zirconium niobium indium carbide ZrNb3In2C2 in P3m1 by DFT (r2SCAN) → intraband plasma frequency 3.21 eV, √⟨v_F²⟩ 4.40 ×10⁵ m/s, ρ·λ 22.2 ×10⁻¹⁶ Ω m², minimum plasma energy ħω_p 2.42 eV, Drude plasma energy (maximum over directions) 3.55 eV, best-axis ρλ 18.5 ×10⁻¹⁶ Ω m²
NbTcSi in P-62m by DFT (r2SCAN) → calculated bandgap 0.00 eV
KRhCdH6 in P312 by r²SCAN shifted to the HSE06 gap → RI (long-wavelength limit) 1.91, high-frequency dielectric constant ε_∞ 3.66, real part of the complex refractive index at 589 nm 1.97, long-wavelength refractive-index anisotropy 0.169, birefringence at 589 nm 0.197, V_d 24
EuAl2O(BO3)2 in R32 by DFT (r2SCAN) → electric field gradient V_zz at Eu -13.5 ×10²¹ V/m², Eu-site field-gradient asymmetry parameter 0.00, magnitude of C_Q(Eu) 294 MHz, highest-frequency Eu NQR line 88.1 MHz, electric field gradient V_zz at Al -3.03 ×10²¹ V/m², Al-site field-gradient asymmetry parameter 0.00